First-principles data

1. CrAsS (Pca21): DFT (r2SCAN) distance to the convex hull 55 meV atom⁻¹, cohesive energy per atom 3.72 eV atom⁻¹, calculated density 5.02 g/cm^3